Crystal, Space group, Case, Method, Result
antiperovskite Sr3SbN, -, 121Sb Mössbauer spectrum, r²SCAN+rVV10, isomer shift against InSb (Sb) 1.63 mm/s; quadrupole coupling (Sb) 0.00 mm/s
CsGeSbTe3, "P21/m, #11", 121Sb Mössbauer spectrum, r²SCAN+rVV10, isomer shift against InSb (Sb) -6.99 mm/s; quadrupole coupling (Sb) -1.00 mm/s; field gradient Vzz (Sb) 2.27 ×10²¹ V/m²; field gradient's asymmetry (Sb) 0.84
Ta5Nb6Sb, "Immm, #71", 121Sb Mössbauer spectrum, DFT (r2SCAN), isomer shift against InSb (Sb) 2.70 mm/s; quadrupole coupling (Sb) -1.38 mm/s; field gradient Vzz (Sb) 3.16 ×10²¹ V/m²; field gradient's asymmetry (Sb) 0.67
Ba2Sc2Sb2S, "I4/mmm, #139", 121Sb Mössbauer spectrum, r²SCAN+rVV10, isomer shift against InSb (Sb) 1.35 mm/s; quadrupole coupling (Sb) 0.35 mm/s; field gradient Vzz (Sb) -0.80 ×10²¹ V/m²; field gradient's asymmetry (Sb) 0.00
VSbO4, I41md, 121Sb Mössbauer spectrum, DFT (r2SCAN), isomer shift against InSb (Sb) 7.39 mm/s; quadrupole coupling (Sb) 2.23 mm/s; field gradient Vzz (Sb) -5.09 ×10²¹ V/m²; field gradient's asymmetry (Sb) 0.69